rev-vdW-DF2 run on ordered SnS0.5Se0.5 in Pmn21 finished: volume of the unit cell (8 atoms) = 207.4 Å³, volume per atom = 25.93 Å³
PBEsol run on Sb2FeGaO6 in R3 finished: cell volume V (hexagonal axes) = 373.4 Å³, number of formula units Z = 3
r²SCAN run on KSc8Co6Te2 in P4/mmm finished: volume of the unit cell = 347.5 Å³, number of formula units Z = 1, volume per atom = 20.44 Å³
r²SCAN run on Sc3S2 in R-3m finished: unit cell volume (hexagonal axes) = 293.9 Å³, number of formula units Z = 3
PBEsol run on α-WO3 in P4/ncc finished: conventional cell volume (Z = 4) = 217.7 Å³
r²SCAN run on Lu2O2(SO4) in I-42m finished: volume of the unit cell = 216.7 Å³, number of formula units Z = 2
MACE-MPA-0 (machine-learned potential) run on NaGe6 in Cmcm finished: cell volume V = 632.5 Å³, number of formula units Z = 4
PBEsol run on FeCo2In4 in I4/mmm (remark: doubtful) finished: unit cell volume (14 atoms) = 232.9 Å³
PBEsol run on Sc3GaO in Cmcm finished: volume of the conventional unit cell = 324.0 Å³, number of atoms in the cell = 20
PBE run on Tm4Mn4Sn7 in I4/mmm finished: volume of the unit cell = 1299 Å³, number of atoms in the cell = 60, volume per atom = 21.65 Å³
GFN1-xTB (tight binding) run on B2NP in Pmm2 (remark: doubtful) finished: cell volume (Z = 2) = 94.26 Å³
r2SCAN+rVV10 run on orthorhombic BiSbSe3 finished: unit cell volume (Z = 4) = 560.2 Å³, volume per atom = 28.01 Å³